Compound  Space group  System  Theory  Result
MnMg3S4  P-43m  -  r2SCAN meta-GGA  zz component of the Mg electric-field-gradient tensor in its principal axis system 0.038 ×10²¹ V/m²; EFG asymmetry parameter η at the Mg site 0.00; Mg NQCC (absolute value) 0.182 MHz; highest Mg NQR frequency 0.055 MHz; zz component of the Mn electric-field-gradient tensor in its principal axis system 0.011 ×10²¹ V/m²; EFG asymmetry parameter η at the Mn site 0.00
Ti3ON  R-3  spin-orbit: if heavy  r2SCAN with the coupling to phonons  r2SCAN electronic specific heat coefficient γ, including any spin-orbit correction 11.47 mJ/(mol K²)
Ir2Al8Ge  C2/m  (010) surface, 21.4 Å film  r2SCAN meta-GGA  average distance from each atom to its closest neighbor 2.515 Å; geometric slab thickness excluding atomic radii 19.05 Å; shortest interatomic distance d_min 2.405 Å
Ba2NaAuO4  P4/mmm  -  DFT (PBEsol)  lowest zone-center optical phonon frequency (negative if imaginary) 65.57 cm⁻¹; relative permittivity εr (electronic contribution, averaged over directions) 4.366; long-wavelength index of refraction (isotropic average) 2.090